First-principles data

r2SCAN predicts that NaGaSi₂O₆ (C2/c) has a Cv(50 K) of 15 J/(mol K), a Cv(100 K) of 58 J/(mol K), a Cv(200 K) of 125 J/(mol K), a Cv(298 K) of 165 J/(mol K), a Cv(600 K) of 218 J/(mol K) and a Cv(1000 K) of 237 J/(mol K).
r2SCAN predicts that HfTiNi₂Cu₂Ga₂ (P4̄m2) has a distance to the convex hull of 40 meV atom⁻¹, a cohesive energy of the solid of 4.66 eV per atom, a density of states at the Fermi level of 0.39 per eV per atom, a bare Sommerfeld coefficient of 7.28 mJ/(mol K²), a density ρ of 9.44 g/cm^3 and a heat of formation with spin-orbit effects included of -0.430 eV per atom.
r2SCAN gives Cu₂InSeS₂ (Cc) a distance to the convex hull of 5 meV atom⁻¹, a cohesive energy of the solid of 3.61 eV per atom, a density of states at the Fermi level of 0.48 per eV per atom, a bare Sommerfeld coefficient of 6.78 mJ/(mol K²) and a density ρ of 5.12 g/cm^3.
r2SCAN+U predicts that Ca₂Cr₂O₇ (P1̄) has a vibrational contribution to the entropy at 50 K of 13 J/(mol K), a vibrational contribution to the entropy at 100 K of 53 J/(mol K), a vibrational contribution to the entropy at 200 K of 143 J/(mol K), a vibrational contribution to the entropy at 298 K of 218 J/(mol K), a vibrational contribution to the entropy at 600 K of 380 J/(mol K) and a vibrational contribution to the entropy at 1000 K of 513 J/(mol K).
PBEsol+DMFT predicts that Ni2AgCu3 (P4/mmm) has a linear specific heat coefficient γ of 16.194 mJ/(mol K²).
r2SCAN+rVV10 gives BaAgS₅ (C2/c) a distance to the convex hull of 113 meV atom⁻¹, a cohesive energy of the solid of 3.65 eV per atom, a density of states at the Fermi level of 0.15 per eV per atom, a bare Sommerfeld coefficient of 2.45 mJ/(mol K²) and a density ρ of 3.98 g/cm^3.
r2SCAN gives Y6Zn23C (Fm-3m) a distance to the convex hull of 0.0 meV atom⁻¹, a cohesive energy of the solid of 2.60 eV per atom, a density of states at the Fermi level of 0.34 per eV per atom, a bare Sommerfeld coefficient of 24.0 mJ/(mol K²) and a density ρ of 6.90 g/cm^3.
PBEsol+DMFT predicts that Ni₂C (P4₂/mnm) has a linear specific heat coefficient γ of 2.865 mJ/(mol K²).
r2SCAN gives CrCo₂Pt₃ (Cmmm) a distance to the convex hull of 44 meV atom⁻¹, a cohesive energy of the solid of 5.22 eV per atom, a density of states at the Fermi level of 0.54 per eV per atom, a bare Sommerfeld coefficient of 7.62 mJ/(mol K²), a density ρ of 15.15 g/cm^3 and a heat of formation with spin-orbit effects included of -0.212 eV per atom.
r2SCAN+rVV10 predicts that Nb3VSe8 (R-3m) has a distance to the convex hull of 37 meV atom⁻¹, a cohesive energy of the solid of 4.84 eV per atom, a density of states at the Fermi level of 0.31 per eV per atom, a bare Sommerfeld coefficient of 8.9 mJ/(mol K²) and a density ρ of 5.93 g/cm^3.
r2SCAN gives Co5Ga3Ge2 (Cmcm) a distance to the convex hull of 56 meV atom⁻¹, a cohesive energy of the solid of 4.09 eV per atom, a density of states at the Fermi level of 0.52 per eV per atom, a bare Sommerfeld coefficient of 12.1 mJ/(mol K²) and a density ρ of 8.35 g/cm^3.
r2SCAN+rVV10 predicts that CrTaS4 (P2/m) has a distance to the convex hull of 12 meV atom⁻¹, a cohesive energy of the solid of 5.14 eV per atom, a density of states at the Fermi level of 0.05 per eV per atom, a bare Sommerfeld coefficient of 0.66 mJ/(mol K²), a density ρ of 5.03 g/cm^3 and a heat of formation with spin-orbit effects included of -1.070 eV per atom.
PBEsol+DMFT gives TlNi₃O₆ (010) (C2/m) (film 12.7 angstroms in thickness) a linear specific heat coefficient γ of 23.35 mJ/(mol K²).
r2SCAN predicts that Li₆Au₅Zn (C2/m) has a distance to the convex hull of 22 meV atom⁻¹, a cohesive energy of the solid of 2.82 eV per atom, a density of states at the Fermi level of 0.24 per eV per atom, a bare Sommerfeld coefficient of 6.8 mJ/(mol K²), a density ρ of 10.18 g/cm^3 and a heat of formation with spin-orbit effects included of -0.483 eV per atom.
r2SCAN predicts that Y7Ni5In6Ge3 (P-6) has a distance to the convex hull of 0.0 meV atom⁻¹, a cohesive energy of the solid of 4.43 eV per atom, a density of states at the Fermi level of 0.36 per eV per atom, a bare Sommerfeld coefficient of 17.6 mJ/(mol K²) and a density ρ of 6.98 g/cm^3.
r2SCAN gives LaPu₄S₅ (C2/m) a distance to the convex hull of 8 meV atom⁻¹, a cohesive energy of the solid of 5.39 eV per atom, a density of states at the Fermi level of 0.54 per eV per atom, a bare Sommerfeld coefficient of 12.8 mJ/(mol K²), a density ρ of 9.13 g/cm^3 and a heat of formation with spin-orbit effects included of -2.176 eV per atom.